r2SCAN with independent particles and HSE06's gap predicts that monoclinic mercurous molybdate [P2/c] has a reciprocal dispersive power of 14.8, a polarization-dependent absorption edge shift of 0.43 eV, an independent-particle electronic dielectric constant of 4.60, a theoretical maximum solar cell efficiency for a film 500 nm thick of 1.0 % and an abs. coeff. (589 nm) of 0.00 per μm. r2SCAN with independent particles and G0W0's gap gives orthorhombic LiSi₂N₃ [Cmc2₁] a reciprocal dispersive power of 61.0, a polarization-dependent absorption edge shift of 0.05 eV, an independent-particle electronic dielectric constant of 3.63, a theoretical maximum solar cell efficiency for a film 500 nm thick of 0.0 % and an abs. coeff. (589 nm) of 0.00 per μm.